DFT results

compound, symmetry, case, functional, remark, lowest plasmon energy ħω_p (highest-conductivity or averaged polarization) [eV]
La5Ni2Cu5, "C2/m, no. 12", -, "r2SCAN, for the best-conducting or the mean polarisation", -, 11.25
Mo2GaC MAX phase, P63/mmc, -, "r2SCAN, for the best-conducting or the mean polarisation", above a zero of ε1 at 1.04 eV that is too damped to count, 22.98
Cu5NiGa2S8, "I-4m2, no. 119", "wavelength: 555, thickness: 200", "r2SCAN, for the best-conducting or the mean polarisation", -, 2.03
Rh13Pt3, "Amm2, no. 38", "wavelength: 532, thickness: 10", "PBEsol, for the best-conducting or the mean polarisation", -, 8.50
Li8In3, "R-3m, no. 166", -, "r2SCAN+rVV10, for the best-conducting or the mean polarisation", -, 2.50
Mg3Bi2O, "Cmcm, no. 63", -, "r2SCAN+rVV10, for the best-conducting or the mean polarisation", -, 2.57